First-principles data

DFT-r2SCAN gives CuCrSnS4 (Imma) (temperature: 300 K) a median phonon mean free path for heat conduction of 190 nm, a median v_g of heat-carrying phonons of 2.9 km s⁻¹ and a median heat-carrier lifetime of 50 ps. r2SCAN+U gives Ba2Fe(BO3)2 (P-1) (temperature: 600 K) a median phonon mean free path for heat conduction of 3.7 nm, a median v_g of heat-carrying phonons of 2.2 km s⁻¹ and a median heat-carrier lifetime of 1.7 ps. DFT-r2SCAN gives AgPdF6 (P-1) (temperature: 300 K) a median phonon mean free path for heat conduction of 10 nm, a median v_g of heat-carrying phonons of 2.2 km s⁻¹ and a median heat-carrier lifetime of 4.3 ps. r2SCAN+U gives Ba2FeNbO6 (Fm-3m) (temperature: 600 K) a median phonon mean free path for heat conduction of 4.9 nm, a median v_g of heat-carrying phonons of 3.1 km s⁻¹ and a median heat-carrier lifetime of 2.3 ps.